Formula	Symmetry	Case	Functional	Remark	Result	lab value
MoEuO4F	P21/c, monoclinic	calculated at 600 K	r2SCAN	-	phonon frequency below which 50% of the heat is carried for a grain size of 100 nm 51 cm^-1; phonon frequency below which 90% of the heat is carried for a grain size of 100 nm 754 cm^-1	-
GaAgMg2Ba	I4mm, tetragonal	-	r2SCAN	-	shear elastic modulus 14.3 GPa; Young's modulus 38.4 GPa; Poisson's ratio 0.34; density 4.60 g/cc; bulk modulus (K) 39.1 GPa; elastic anisotropy (universal index) 1.7	-
CrMg3H8	P212121, orthorhombic	-	r²SCAN shifted to the HSE06 gap	-	RI (long-wavelength limit) 2.19; ε_∞ 4.79; refractive index at 589 nm 2.28; long-wavelength birefringence 0.045; birefringence at 589 nm 0.057; V_d 16	-
Ir2ThSi2	P4/nmm, tetragonal	-	r2SCAN	-	volume per atom 17.3 Å³ per atom	-
TlPd5P	P4/mmm, tetragonal	-	r2SCAN	-	high-energy cut-off of the phonon spectrum 41 meV	-
YSc3Al2N6	C2/m	neutral Al-on-Sc antisite (site 2 of 2), 36-atom cell, from the pure elements	r²SCAN+SOC	doubtful: it includes the strain energy of another functional's geometry	formation enthalpy 2.16 eV	-
AgPt3Sr2Sb4	P-4m2, tetragonal	-	r2SCAN	-	enthalpy of formation -0.78 eV per atom	-
HI2	C2/m, monoclinic	-	r²SCAN+rVV10	-	volume per atom 36.6 Å³ per atom	-
MoSi2-type PdTi2	I4/mmm, tetragonal	-1.5% (110) biaxial strain	r2SCAN	-	lattice parameter a 3.102 Å; cell parameter along the c axis 9.772 Å; density 7.143 g/cc; mean nearest-neighbour distance 2.692 Å; shortest Pd nearest-neighbour distance 2.692 Å; largest Pd–ligand distance in the first coordination shell 2.743 Å	unstrained PdTi2 (C11b, I4/mmm): a = 3.09, c = 10.04 Å
Mg4Sc3Si8O24	P2	-	r2SCAN	-	mean Bader atomic volume of magnesium 5.0 Å³; mean Bader atomic volume of scandium 9.0 Å³; mean Bader atomic volume of silicon 2.8 Å³; mean Bader atomic volume of oxygen 15.7 Å³	-
V3Se4S2	P-6m2	-	r²SCAN+rVV10	-	partial DOS of V 3d states at E_F per eV and V atom 0.16; partial DOS of Se 4p states at E_F per eV and Se atom 0.019; partial DOS of S 3p states at E_F per eV and S atom 0.033	-
anorthite (CAS2)	P-1, triclinic	-	r2SCAN	-	nearest-neighbour Si–O distance 1.59 Å; nearest-neighbour Al–O distance 1.71 Å; nearest-neighbour Ca–O distance 2.28 Å	-
AlAuO2	R-3m, rhombohedral	-	r2SCAN	-	V_zz at the Al nucleus 1.38 ×10²¹ V/m²; asymmetry parameter η of the Al EFG tensor 0.00; magnitude of the Al quadrupole coupling constant 4.88 MHz; frequency of the uppermost Al NQR line 1.46 MHz; V_zz at the O nucleus 5.52 ×10²¹ V/m²; asymmetry parameter η of the O EFG tensor 0.00	-
Ta4MnSe8	P63/mmc, hexagonal	-	r2SCAN	-	partial DOS of Mn 3d states at E_F per eV and Mn atom 0.12; partial DOS of Ta 5d states at E_F per eV and Ta atom 0.54; partial DOS of Se 4p states at E_F per eV and Se atom 0.078	-
Sr4Bi2O	P21/m	-	r²SCAN and r²SCAN+rVV10	-	static ε_r 18.7	-
C2/m CuAl(001) on Fm-3m TaN(100)	-	-	r²SCAN+rVV10	-	interface separation energy 1.95 J m-2; minimum interfacial distance 2.00 Å; contact potential difference Φ(CuAl) − Φ(TaN) 0.984 eV	-
HgGaAlSiAs4	Pc	-	HSE06	-	calculated band gap E_g 1.54 eV	-
Zr8C4O	P-4m2	-	r2SCAN	-	resistivity–mean free path product along the worst axis 22.7 ×10⁻¹⁶ Ω m²	-
BiSbTe2Br2	Pm	-	r²SCAN+D4	doubtful: it includes the strain energy of another functional's geometry	energy of mixing ΔE_mix (reference states: SbTeBr and BiTeBr, both in space group P21/m) -0.644 meV/atom	-
Ir(111) bonded to WO3(−101) (monoclinic tungsten trioxide structure)	-	-	r²SCAN+rVV10 with HSE06 band edges	-	n-SBH 0.10 eV	-
Au3AgO4	P-1, triclinic	P-1 site ordering, fraction of unlike pairs = 43%	PBEsol	-	DOS near E_F (about ±0.4 eV) 0.372 states/eV per atom; energy relative to the P-1 ordering with 46% unlike pairs -0.556 meV/atom	-
scandium niobate (ScNbO4)	Pnc2, orthorhombic	-	r2SCAN	-	elastic stiffness C44 65.2 GPa; elastic stiffness C55 59.8 GPa; elastic stiffness C66 100 GPa	-
Sn6Pd4Ca	I-42m, tetragonal	-	r2SCAN	-	mean Bader atomic volume of calcium 14.6 Å³; mean Bader atomic volume of palladium 20.9 Å³; mean Bader atomic volume of tin 25.1 Å³	-
CuNiV2Si2	Pmn21, orthorhombic	(011) slab	r2SCAN	-	surface formation energy 2.44 J m-2	-